DFT results

According to HSE06, MoAlOCl4 (C2/m) (remark: doubtful; another spin order may be lower) has a total magnetic moment of 0.59 μB per formula unit.

At the PBEsol level, VMoSi (F-43m) (remark: another spin order may be lower) shows a total magnetic moment of 1.04 μB per formula unit.

At the r2SCAN+U level, Ni4UO5 (I4/m) (remark: the magnetic order is undecided) shows a total magnetic moment of 1.62 μB per formula unit.

At the r²SCAN level, MoBe12 (I4/mmm) shows a total magnetic moment of 0.00 μB per formula unit.

According to r²SCAN, Co2PdPt (I-4) has a total magnetic moment of 4.58 μB per formula unit.

At the r2SCAN+rVV10 level, A15 Ta3Ge (Pm-3n) shows a total magnetic moment of 0.00 μB per formula unit.

At the r²SCAN level, Mg2Cd5In5 (C2/m) shows a total magnetic moment of 0.00 μB per formula unit.

According to r²SCAN, Gd3CoNi (C2/m) has a total magnetic moment of 22.36 μB per formula unit.

According to PBE, BiOF (bismuthyl fluoride) (P4/mmm) has a total magnetic moment of 0.00 μB per formula unit.

According to r²SCAN, CrAuAl2 (Cmmm) has a total magnetic moment of 0.00 μB per formula unit.

According to r2SCAN+rVV10, MnBr2 (manganese dibromide) (C2/m) has a total magnetic moment of 0.00 μB per formula unit.

According to HSE06, Al2H6B3C3P5O20 (Cc) has a total magnetic moment of 0.00 μB per formula unit.

At the PBE level, YV2Fe5Co5 (Imm2) shows a total magnetic moment of 13.36 μB per formula unit.

According to TM, Co3Cu3Sn2 (Pmmm) (remark: another spin order may be lower) has a total magnetic moment of 2.97 μB per formula unit.

According to r2SCAN+rVV10, Ca2MgCdS4 (R-3m) has a total magnetic moment of 0.00 μB per formula unit.

According to HSEsol, olivine dimagnesium silicate has a total magnetic moment of 0.00 μB per formula unit.

According to mBJ, manganese metagermanate ilmenite has a total magnetic moment of 0.00 μB per formula unit.

At the HSE06+D3 level, NaOCN (sodium cyanate) (R3m) shows a total magnetic moment of 0.00 μB per formula unit.

At the r2SCANh level, CdGa18P18S (R3) shows a total magnetic moment of 0.00 μB per formula unit.

At the r²SCAN level, PbGeO3 (lead metagermanate) (Pm-3m) shows a total magnetic moment of 0.00 μB per formula unit.

At the PBE level, CoAg (P-6m2) (remark: another spin order may be lower) shows a total magnetic moment of 1.69 μB per formula unit.

According to PBE, Li6CoAl3 (P4/mmm) has a total magnetic moment of 0.00 μB per formula unit.

According to r²SCAN, Ac3Pt8Au (R3m) has a total magnetic moment of 0.00 μB per formula unit.

At the r²SCAN level, SrLa12Sn2TcO24 (R-3) (remark: the magnetic order is undecided) shows a total magnetic moment of 5.00 μB per formula unit.